DFT results

* tetragonal IrPt2Al3 (I4/mmm), point defect V_Al[0] (next to 4 Al, 2 Ir and 6 Pt), supercell of 24 atoms: DFT-PBEsol mean density of states in a window of roughly ±0.4 eV centred on EF 0.225 states/eV per atom